DFT results

| Compound | Symmetry | Case | Functional | Median group speed of heat-carrying modes in the direction of poorest heat conduction [km s⁻¹] | Median phonon scattering time for heat-carrying modes in the direction of poorest heat conduction [ps] |
|---|---|---|---|---|---|
| W3MoTe6Se2 | P-6m2 | at 300 K | r2SCAN+rVV10 | 1.3 | 170 |
| LaCrOS2 | Pnma | at 300 K | r²SCAN | 2.3 | 23 |